According to r2SCAN+rVV10 with independent particles and HSE06's gap, at 589 nm, orthorhombic SnICl (space group Pnma) has a birefringence at 589 nm, if that lies below the direct gap of 0.324 and a refractive index at 589 nm, if that lies below the direct gap of 2.69.
At the r2SCAN+rVV10 with independent particles and HSE06's gap, at 589 nm level, hexagonal Mg2ZnBN3 (space group P6_3/mmc) shows a birefringence at 589 nm, if that lies below the direct gap of 0.147 and a refractive index at 589 nm, if that lies below the direct gap of 2.26.
At the r2SCAN+rVV10 with independent particles and HSE06's gap, at 589 nm level, tetragonal Li2BaGeSe4 (space group I-42m) shows a birefringence at 589 nm, if that lies below the direct gap of 0.035 and a refractive index at 589 nm, if that lies below the direct gap of 2.45.
According to r2SCAN+rVV10 with independent particles and HSE06's gap, at 589 nm, monoclinic KAuS2 (space group C2/m) has a birefringence at 589 nm, if that lies below the direct gap of 1.444 and a refractive index at 589 nm, if that lies below the direct gap of 2.69.